DFT results

With r²SCAN, we obtain for tetragonal In4GeBi2S (space group I-42m, no. 121) a cell volume V of 528.0 Å³ and a number of formula units Z of 2.

Calculations on monoclinic HgTcF6 (space group C2/m, no. 12) with rev-vdW-DF2 yield a cell volume V of 247.3 Å³ and a number of atoms in the cell of 16.

With SevenNet-l3i5 (machine-learned potential), we obtain for rhombohedral ordered In0.5Ga0.25Al0.25P (space group R3m, no. 160) a cell volume V (hexagonal axes, 24 atoms) of 564.9 Å³.

With PET-OMat-S (machine-learned potential), we obtain for chalcopyrite zinc tin diarsenide a cell volume V (Z = 4) of 421.4 Å³.

With TPSS, we obtain for tetragonal elemental rhodium (space group I4/mmm, no. 139) a cell volume V (2 atoms) of 28.29 Å³.

Calculations on TiW (space group Imma) with LAK yield a cell volume V of 134.0 Å³ and a number of formula units Z of 4.

With PBE0, we obtain for orthorhombic CsDyCdSe3 (space group Cmcm, no. 63) a cell volume V of 773.0 Å³ and a number of formula units Z of 4.

With HSE06+D3(BJ), we obtain for monoclinic Nb3VO10 (space group Pm, no. 6) a cell volume V (14 atoms) of 185.2 Å³.